DFT results

1. monoclinic TlBiP$_2$S$_6$ (space group P2$_1$): r2SCAN+rVV10 net magnetic moment 0.00 μB/formula unit
2. hexagonal RhTe (space group P6$_3$/mmc): r2SCAN+rVV10 magnetic moment 0.00 μB per formula unit
3. Fe13Co2Ir (space group P4/mmm): DFT-PBEsol (remark: another spin order may be lower) total spin moment per formula unit 35.36 μB
4. tetragonal MnIr$_4$Ge$_6$ (space group I-42m): vdW-DF-cx (remark: not the ground state) net moment 4.60 μB/formula unit
5. triclinic KNp$_6$O$_{18}$ (space group P1): r2SCAN+U magnetic moment 1.0 μB per formula unit
6. cubic Pt$_3$Si (space group Pm-3m): DFT (r2SCAN) magnetic moment per formula unit 0.00 μB
7. rhombohedral SrLa$_2$O$_4$ (space group R-3m): r2SCAN+rVV10 net moment 0.00 μB/formula unit
8. tetragonal CeUSbN$_2$ (space group I4mm): DFT (r2SCAN) magnetic moment 0.00 μB/formula unit
9. PI3 (space group P31m): rev-vdW-DF2 total magnetic moment 0.00 μB/formula unit
10. hexagonal ScTi$_2$O$_3$ (space group P-62m): r2SCAN+rVV10 magnetic moment 0.00 μB per formula unit
11. tetragonal CrNbVO$_6$ (space group P4$_2$nm): r2SCAN+U magnetic moment 4.00 μB/formula unit
12. cubic Co$_4$FeRu$_3$ (space group Im-3m): DFT (LDA) (remark: another spin order may be lower) total spin moment per formula unit 8.70 μB
13. rhombohedral NaInP$_2$S$_6$ (space group R3): r2SCAN+rVV10 total spin moment 0.00 μB/formula unit
14. orthorhombic WMn$_2$B$_4$ (space group Immm): DFT (r2SCAN) total spin moment 4.19 μB per formula unit
15. Ba5Ca7 (space group Pmm2): DFT (r2SCAN) net magnetic moment 0.13 μB/formula unit
16. CsMnI2Cl (space group P4/mmm): r2SCAN+U+rVV10 net moment per formula unit 0.00 μB
17. LaAuO2(SeO3) (space group P-1): r2SCAN+rVV10 net moment 0.00 μB/formula unit
18. orthorhombic CuV$_2$O$_6$ (space group Pbam): hybrid DFT (HSE06) (remark: the magnetic order is undecided) magnetic moment 1.00 μB per formula unit
19. cubic TlPaO$_3$ (space group Pm-3m): DFT (r2SCAN) total magnetic moment 0.00 μB per formula unit
20. rhombohedral NiFe (space group R-3m): DFT (LDA) (remark: doubtful) magnetic moment per formula unit 2.88 μB
21. elpasolite Cs2NaYF6 (space group Fm-3m): r2SCAN0 magnetic moment 0.00 μB/formula unit
22. triclinic HgC$_2$N$_3$ (space group P-1): optB86b-vdW total spin moment per formula unit 0.00 μB
23. cubic La$_2$AgSb$_3$O$_{11}$ (space group Pn-3): DFT-PBEsol total spin moment 0.00 μB per formula unit
24. monoclinic V$_4$Mo$_2$O$_{15}$ (space group C2/m): r2SCAN+U net moment 0.00 μB/formula unit
25. rhombohedral BaCo$_2$HfO$_6$ (space group R-3c): PBE+U magnetic moment per formula unit 0.00 μB
26. orthorhombic Hf$_2$AlSi$_2$ (space group Immm): r2SCAN+rVV10 magnetic moment 0.00 μB per formula unit
27. Ac3Ni2ScO9 (space group P-3m1): r2SCAN+U total magnetization per formula unit 2.00 μ_B
28. TlVO2F2 (space group Pbcm): DFT (r2SCAN) magnetic moment 0.00 μB/formula unit
29. β-MgMoO$_4$: r2SCAN0 total magnetization per formula unit 0.00 μ_B
30. rhombohedral Cu$_2$Al$_3$GaO$_8$ (space group R-3m): DFT-PBEsol (remark: another spin order may be lower) net magnetic moment 2.00 μB/formula unit
31. triclinic RbHSO$_4$ (space group P1): hybrid DFT (HSE06) magnetic moment per formula unit 0.00 μB
32. HfVPtS6 (space group P3m1): DFT (LDA) (remark: another spin order may be lower) total spin moment 1.05 μB/formula unit